First-principles data

| crystal | symmetry | method | remark | result |
|---|---|---|---|---|
| Ti6TaBi | Amm2 | r2SCAN | - | second-order elastic constant C44 73.3 GPa; second-order elastic constant C55 19.2 GPa; second-order elastic constant C66 60.3 GPa |
| Sc2RuPdGa4 | Amm2 | r2SCAN | elastically unstable | second-order elastic constant C11 139 GPa; second-order elastic constant C12 108 GPa; second-order elastic constant C13 94.5 GPa; second-order elastic constant C22 190 GPa; second-order elastic constant C23 89.4 GPa; second-order elastic constant C33 180 GPa |
| BaLaAlS4 | P21/m | r²SCAN+rVV10 | elastically unstable | second-order elastic constant C44 21.1 GPa; second-order elastic constant C55 32.2 GPa; second-order elastic constant C66 -3.0 GPa; second-order elastic constant C15 -21.3 GPa; second-order elastic constant C25 0.5 GPa; second-order elastic constant C35 1.7 GPa |
| HgSn3SbAs | P21/m | r²SCAN+rVV10 | - | second-order elastic constant C46 2.0 GPa |
| Nb3Ge2 | P4/mbm | r2SCAN | - | second-order elastic constant C11 299 GPa; second-order elastic constant C12 153 GPa; second-order elastic constant C13 125 GPa; second-order elastic constant C33 284 GPa; second-order elastic constant C44 117 GPa; second-order elastic constant C66 99.5 GPa |
| Ba3GeAs4 | Pnma | r²SCAN+rVV10 | - | second-order elastic constant C11 66.0 GPa; second-order elastic constant C12 27.6 GPa; second-order elastic constant C13 13.9 GPa; second-order elastic constant C22 78.3 GPa; second-order elastic constant C23 20.3 GPa; second-order elastic constant C33 77.5 GPa |
| x-Ca2SiO4 | - | r2SCAN | - | second-order elastic constant C46 3.3 GPa |
| antiperovskite Mg3AsN | Pm-3m | r2SCAN | - | second-order elastic constant C11 192 GPa; second-order elastic constant C12 47.0 GPa; second-order elastic constant C44 86.2 GPa |
| V5Mo2Al2 | P-1 | r2SCAN | - | second-order elastic constant C26 7.3 GPa; second-order elastic constant C36 18.0 GPa |
| RuIrPd | P3m1 | r2SCAN | - | second-order elastic constant C11 529 GPa; second-order elastic constant C12 193 GPa; second-order elastic constant C13 159 GPa; second-order elastic constant C33 484 GPa; second-order elastic constant C44 83.4 GPa; second-order elastic constant C14 6.2 GPa |
| BaCu2SnSeS3 | P1 | r²SCAN+rVV10 | - | second-order elastic constant C11 77.6 GPa; second-order elastic constant C12 29.4 GPa; second-order elastic constant C13 34.9 GPa; second-order elastic constant C22 50.6 GPa; second-order elastic constant C23 25.4 GPa; second-order elastic constant C33 96.4 GPa |
| V2O3F3 | Cm | r²SCAN+U+rVV10 | - | second-order elastic constant C44 15.0 GPa; second-order elastic constant C55 96.7 GPa; second-order elastic constant C66 15.8 GPa; second-order elastic constant C15 -20.1 GPa; second-order elastic constant C25 2.3 GPa; second-order elastic constant C35 -6.4 GPa |
| Mo2As3 | C2/m | r2SCAN | - | second-order elastic constant C11 174 GPa; second-order elastic constant C12 108 GPa; second-order elastic constant C13 46.2 GPa; second-order elastic constant C22 188 GPa; second-order elastic constant C23 90.6 GPa; second-order elastic constant C33 287 GPa |
| Gd2Mn3Sb4S12 | P-1 | r2SCAN | - | second-order elastic constant C24 2.3 GPa; second-order elastic constant C25 -5.1 GPa; second-order elastic constant C26 -5.5 GPa; second-order elastic constant C34 1.9 GPa; second-order elastic constant C35 -4.1 GPa; second-order elastic constant C36 -2.9 GPa |
| C10H9Cl2HgN3 | P-1 | r²SCAN+rVV10 | - | second-order elastic constant C24 -2.6 GPa; second-order elastic constant C25 -1.9 GPa; second-order elastic constant C26 -0.1 GPa; second-order elastic constant C34 1.1 GPa; second-order elastic constant C35 -5.1 GPa; second-order elastic constant C36 -0.7 GPa |
| La6PtP2S3 | C2/m | r²SCAN+rVV10 | - | second-order elastic constant C44 62.1 GPa; second-order elastic constant C55 30.5 GPa; second-order elastic constant C66 31.5 GPa; second-order elastic constant C15 7.3 GPa; second-order elastic constant C25 -4.5 GPa; second-order elastic constant C35 -3.5 GPa |
| Np2O5 | C2/c | r2SCAN | - | second-order elastic constant C11 213 GPa; second-order elastic constant C12 27.9 GPa; second-order elastic constant C13 63.5 GPa; second-order elastic constant C22 247 GPa; second-order elastic constant C23 97.5 GPa; second-order elastic constant C33 158 GPa |
| Y3Ni2Al9 | Immm | r2SCAN | - | second-order elastic constant C11 191 GPa; second-order elastic constant C12 59.8 GPa; second-order elastic constant C13 53.6 GPa; second-order elastic constant C22 153 GPa; second-order elastic constant C23 44.1 GPa; second-order elastic constant C33 174 GPa |
| Rh2IrPt2 | Immm | r2SCAN | - | second-order elastic constant C11 518 GPa; second-order elastic constant C12 221 GPa; second-order elastic constant C13 173 GPa; second-order elastic constant C22 448 GPa; second-order elastic constant C23 228 GPa; second-order elastic constant C33 466 GPa |
| cotunnite HfO2 | Pnma | r2SCAN | - | second-order elastic constant C11 490 GPa; second-order elastic constant C12 168 GPa; second-order elastic constant C13 199 GPa; second-order elastic constant C22 361 GPa; second-order elastic constant C23 146 GPa; second-order elastic constant C33 417 GPa |
| Ta6MoFe | I4/mmm | r2SCAN | - | second-order elastic constant C11 319 GPa; second-order elastic constant C12 159 GPa; second-order elastic constant C13 157 GPa; second-order elastic constant C33 285 GPa; second-order elastic constant C44 90.4 GPa; second-order elastic constant C66 81.5 GPa |
| C3H7MnNO6 | Pna21 | r²SCAN+U+rVV10 | - | second-order elastic constant C44 9.6 GPa; second-order elastic constant C55 10.7 GPa; second-order elastic constant C66 14.5 GPa |
| BaGeS2 | Pmc21 | r²SCAN+rVV10 | - | second-order elastic constant C11 65.5 GPa; second-order elastic constant C12 34.8 GPa; second-order elastic constant C13 28.4 GPa; second-order elastic constant C22 66.5 GPa; second-order elastic constant C23 29.9 GPa; second-order elastic constant C33 86.8 GPa |
| Sc4PTe2S | P2/m | r2SCAN | - | second-order elastic constant C11 152 GPa; second-order elastic constant C12 40.1 GPa; second-order elastic constant C13 52.8 GPa; second-order elastic constant C22 154 GPa; second-order elastic constant C23 53.6 GPa; second-order elastic constant C33 149 GPa |
| Mg2Pd4Pt2P | I4/mmm | r2SCAN | elastically unstable | second-order elastic constant C11 163 GPa; second-order elastic constant C12 165 GPa; second-order elastic constant C13 128 GPa; second-order elastic constant C33 222 GPa; second-order elastic constant C44 -13.6 GPa; second-order elastic constant C66 42.9 GPa |
| LiHSeO3 | P212121 | r2SCAN | - | second-order elastic constant C44 12.7 GPa; second-order elastic constant C55 14.7 GPa; second-order elastic constant C66 10.8 GPa |
| Sr3(AsO4)2 | R-3m | r2SCAN | - | second-order elastic constant C11 141 GPa; second-order elastic constant C12 55.0 GPa; second-order elastic constant C13 60.0 GPa; second-order elastic constant C33 210 GPa; second-order elastic constant C44 38.9 GPa; second-order elastic constant C14 -5.0 GPa |
| La2Y3Pt2 | C2/m | r2SCAN | - | second-order elastic constant C44 24.1 GPa; second-order elastic constant C55 22.7 GPa; second-order elastic constant C66 25.4 GPa; second-order elastic constant C15 0.1 GPa; second-order elastic constant C25 -1.8 GPa; second-order elastic constant C35 -2.9 GPa |
| C22H18Ag4N4O8 | P-1 | r²SCAN+rVV10 | - | second-order elastic constant C45 1.1 GPa; second-order elastic constant C46 1.0 GPa; second-order elastic constant C56 0.7 GPa |
| SrRuVO6 | P3 | r2SCAN | - | second-order elastic constant C15 19.3 GPa |
| CsCr5Se8 | C2/m | r2SCAN | - | second-order elastic constant C44 33.6 GPa; second-order elastic constant C55 25.7 GPa; second-order elastic constant C66 35.3 GPa; second-order elastic constant C15 2.3 GPa; second-order elastic constant C25 6.6 GPa; second-order elastic constant C35 12.7 GPa |
| NaScP2S6 | Fdd2 | r2SCAN | - | second-order elastic constant C44 14.5 GPa; second-order elastic constant C55 4.9 GPa; second-order elastic constant C66 12.4 GPa |